## Ag0.75Cu2.25PS4 in Pmn21, random alloy
r²SCAN results
cell volume per atom: 18.1 Å^3/atom

## Rb2Au2Sn in C2/c
r²SCAN results
λ at the reflectance dip: 690 nm
reflectivity at the dip: 45 %

## ZrFe2SiC in Cmcm
r²SCAN results
4d-projected local density of states at the Fermi level per eV per zirconium atom: 0.47
3d-projected local density of states at the Fermi level per eV per iron atom: 0.53
3p-projected local density of states at the Fermi level per eV per silicon atom: 0.075
2p-projected local density of states at the Fermi level per eV per carbon atom: 0.10

## ordered MgTe0.25Se0.5S0.25 in P-4m2
r²SCAN+rVV10 results
cell volume per atom: 26.8 Å^3/atom

## MgPb2S2Se in I4/mmm
GGA-PBEsol results
softest optical mode frequency at q = 0 (negative if unstable): 36.63 cm^-1

## Na2NiTi6N9 in C2/m, double counting: fixed, bands: r2scan, kelvin: 600
r²SCAN+DMFT at 600 K with a fixed double counting results
magnetic-ion share of the DMFT DOS at the gap edge where that share is smaller (0 if gapless or if a wide band sets the gap): 0.00 %

## Ti2NbZn in I4/mmm
r²SCAN results
bulk modulus: 125 GPa

## CsRb2GdF6 in C2/m
r²SCAN results
calculated energy gap: 5.90 eV

## Ba4HfO6 in R-3c, electrons
HSE06+SOC results
thermopower at 900 K for a doping level of 1e+18 cm⁻³: -767 μV/K
thermopower at 900 K for a doping level of 1e+19 cm⁻³: -568 μV/K
thermopower at 900 K for a doping level of 1e+20 cm⁻³: -370 μV/K
thermopower at 900 K for a doping level of 1e+21 cm⁻³: -176 μV/K

## Au2Sb3Xe2F19 in P-1
r²SCAN+rVV10 results
hole effective mass mh* at 4° to the [101] axis: 2.6 m₀
effective mass of holes at 24° to the ac-plane normal: 20 m₀

## Au(111) in contact with polar orthorhombic hafnia-structured ZrO2(110)
r²SCAN+rVV10 with HSE06 band edges results
Schottky barrier height for electrons: 2.94 eV
expt.: Au on ZrO2: Schottky barrier for electrons 3.5 eV (ALD film on (100) Si, internal photoemission)

## Zr2Zn in I4/mmm, (100) surface
r²SCAN results
surface energy: 1.86 J/m^2